{"formula": "Ga₂GeSe₂", "sg": "No. 156", "xc": "DFT-r2SCAN", "electron DOS mass [m_0]": 0.11, "lightest principal electron mass [m_0]": 0.10, "m*e along the heaviest axis [m_0]": 0.13, "vertical energy gap from the conduction band edge to the next band up [eV]": 0.87, "DOS effective mass md* for holes [m_0]": 1.19, "hole effective mass in the lightest direction [m_0]": 0.30}
{"formula": "RbMnAs", "sg": "No. 129", "xc": "r2SCAN+rVV10", "electron DOS mass [m_0]": 0.28, "lightest principal electron mass [m_0]": 0.29, "m*e along the heaviest axis [m_0]": 0.36, "vertical energy gap from the conduction band edge to the next band up [eV]": 0.25, "DOS effective mass md* for holes [m_0]": 2.78, "hole effective mass in the lightest direction [m_0]": 0.55}
{"formula": "TlInBr₂", "sg": "No. 59", "xc": "DFT-r2SCAN", "electron DOS mass [m_0]": 0.45, "lightest principal electron mass [m_0]": 0.21, "m*e along the heaviest axis [m_0]": 0.36, "vertical energy gap from the conduction band edge to the next band up [eV]": 0.91, "DOS effective mass md* for holes [m_0]": 0.79, "hole effective mass in the lightest direction [m_0]": 0.36}
{"formula": "K₂AgPBr₆", "sg": "No. 225", "xc": "r2SCAN+rVV10", "electron DOS mass [m_0]": 0.64, "lightest principal electron mass [m_0]": 0.26, "m*e along the heaviest axis [m_0]": 0.26, "vertical energy gap from the conduction band edge to the next band up [eV]": 2.72, "DOS effective mass md* for holes [m_0]": 0.89, "hole effective mass in the lightest direction [m_0]": 0.32}
{"formula": "Cu3TaTe2Se2", "sg": "Cmm2", "xc": "DFT-r2SCAN", "electron DOS mass [m_0]": 1.434, "lightest principal electron mass [m_0]": 0.717, "m*e along the heaviest axis [m_0]": 1.718, "vertical energy gap from the conduction band edge to the next band up [eV]": 0.68, "DOS effective mass md* for holes [m_0]": 0.556, "hole effective mass in the lightest direction [m_0]": 0.41}
{"formula": "KSn₂I₅", "sg": "No. 140", "xc": "r2SCAN+rVV10", "electron DOS mass [m_0]": 0.85, "lightest principal electron mass [m_0]": 0.21, "vertical energy gap from the conduction band edge to the next band up [eV]": 0.64, "DOS effective mass md* for holes [m_0]": 4.74, "hole effective mass in the lightest direction [m_0]": 1.41, "maximum eigenvalue of the hole effective-mass tensor [m_0]": 2.50}
{"formula": "stannite-type Cu₂HgGeS₄", "xc": "r2SCAN+rVV10", "electron DOS mass [m_0]": 0.09, "lightest principal electron mass [m_0]": 0.09, "m*e along the heaviest axis [m_0]": 0.11, "vertical energy gap from the conduction band edge to the next band up [eV]": 1.95, "DOS effective mass md* for holes [m_0]": 1.21, "hole effective mass in the lightest direction [m_0]": 0.78}
{"formula": "paraelectric antimony sulfoiodide", "xc": "DFT-r2SCAN", "electron DOS mass [m_0]": 1.26, "lightest principal electron mass [m_0]": 0.23, "m*e along the heaviest axis [m_0]": 1.83, "vertical energy gap from the conduction band edge to the next band up [eV]": 0.07, "DOS effective mass md* for holes [m_0]": 4.84, "hole effective mass in the lightest direction [m_0]": 0.63}
{"formula": "TlPbI3", "sg": "Cmcm", "xc": "r2SCAN+rVV10", "electron DOS mass [m_0]": 0.50, "lightest principal electron mass [m_0]": 0.19, "m*e along the heaviest axis [m_0]": 1.40, "vertical energy gap from the conduction band edge to the next band up [eV]": 0.28, "DOS effective mass md* for holes [m_0]": 1.44, "hole effective mass in the lightest direction [m_0]": 0.62}
{"formula": "Sr2AlSbO6", "sg": "P-3m1", "xc": "DFT-r2SCAN", "electron DOS mass [m_0]": 0.41, "lightest principal electron mass [m_0]": 0.41, "m*e along the heaviest axis [m_0]": 0.46, "vertical energy gap from the conduction band edge to the next band up [eV]": 0.77, "DOS effective mass md* for holes [m_0]": 1.52, "hole effective mass in the lightest direction [m_0]": 1.23}
{"formula": "Sr2GaNbO6", "sg": "R-3", "xc": "r2SCAN+rVV10", "electron DOS mass [m_0]": 5.54, "lightest principal electron mass [m_0]": 1.89, "m*e along the heaviest axis [m_0]": 2.14, "vertical energy gap from the conduction band edge to the next band up [eV]": 0.02, "DOS effective mass md* for holes [m_0]": 9.65, "hole effective mass in the lightest direction [m_0]": 2.05}
{"formula": "Ca₃BiBr₃", "sg": "No. 221", "xc": "r2SCAN+rVV10", "electron DOS mass [m_0]": 1.28, "lightest principal electron mass [m_0]": 0.53, "m*e along the heaviest axis [m_0]": 0.53, "vertical energy gap from the conduction band edge to the next band up [eV]": 0.00, "DOS effective mass md* for holes [m_0]": 0.91, "hole effective mass in the lightest direction [m_0]": 0.47}
{"formula": "KZn₄P₃", "sg": "No. 166", "xc": "DFT-r2SCAN", "electron DOS mass [m_0]": 2.39, "lightest principal electron mass [m_0]": 0.25, "m*e along the heaviest axis [m_0]": 2.39, "vertical energy gap from the conduction band edge to the next band up [eV]": 0.85, "DOS effective mass md* for holes [m_0]": 1.11, "hole effective mass in the lightest direction [m_0]": 0.36}
{"formula": "Bi₄HgS₂I₂", "sg": "No. 12", "xc": "r2SCAN+D4", "electron DOS mass [m_0]": 0.37, "minimum interband spacing to the next-higher band over near-edge electron states [eV]": 0.20, "lightest principal electron mass [m_0]": 0.16, "m*e along the heaviest axis [m_0]": 0.99, "vertical energy gap from the conduction band edge to the next band up [eV]": 0.39, "DOS effective mass md* for holes [m_0]": 3.76}
{"formula": "Li3AuS2", "sg": "Ibam", "xc": "r2SCAN+rVV10", "electron DOS mass [m_0]": 0.58, "lightest principal electron mass [m_0]": 0.38, "m*e along the heaviest axis [m_0]": 0.47, "vertical energy gap from the conduction band edge to the next band up [eV]": 0.78, "DOS effective mass md* for holes [m_0]": 0.70, "hole effective mass in the lightest direction [m_0]": 0.21}
{"formula": "Sr2OBr2", "sg": "Ibam", "xc": "r2SCAN+rVV10", "electron DOS mass [m_0]": 0.37, "lightest principal electron mass [m_0]": 0.32, "m*e along the heaviest axis [m_0]": 0.41, "vertical energy gap from the conduction band edge to the next band up [eV]": 1.60, "DOS effective mass md* for holes [m_0]": 6.78, "hole effective mass in the lightest direction [m_0]": 1.64}